PET-OMAD-S (machine-learned potential) gives Al6AsP2Sb3 (C2/m, No. 12) a cell volume of 469.4 Å³ and a number of atoms in the cell of 24.
SevenNet-0 (machine-learned potential) predicts that the scandium gallium indium nitride ScGa3InN5 (Imm2, No. 44) has a unit-cell volume (20 atoms) of 219.1 Å³.
N12 gives LiIn3P2Te2 (P-4m2, No. 115) a unit-cell volume (Z = 1) of 226.8 Å³.
HSE06+D3 predicts that Cd3Te2Se (Cc) has a unit cell volume (Z = 4) of 754.8 Å³ and a volume per atom of 31.45 Å³.
r²SCAN gives CsCdIBr2 (P4/mmm, No. 123) a unit cell volume of 184.5 Å³ and a number of atoms in the cell of 5.
r2SCAN+rVV10 predicts that Zr6TeS17 (Pm, No. 6) has a unit cell volume (Z = 1) of 518.4 Å³ and a volume per atom of 21.60 Å³.
MACE-MPA-0 (machine-learned potential) gives Ba2AlAsO6 (Fm-3m) a conventional cell volume (Z = 4) of 492.4 Å³.
PET-OMat-S (machine-learned potential) gives hexagonal gadolinium(III) oxide (P-3m1, No. 164) a cell volume V of 72.34 Å³ and a number of formula units Z of 1.
EAM (force field) predicts that intermetallic Fe2CoPt5Ni4 (P1, No. 1) has a cell volume (12 atoms) of 147.8 Å³.
r²SCAN gives intermetallic Cu2InSn (Pmm2, No. 25) a volume of the unit cell (Z = 3) of 223.7 Å³ and a volume per atom of 18.64 Å³.
GGA-PBEsol gives wurtzite ZnO (P63mc) a cell volume (Z = 2) of 47.11 Å³.
GGA-PBEsol gives BaSbO3 (C2/m, No. 12) a unit cell volume of 301.6 Å³ and a number of atoms in the cell of 20.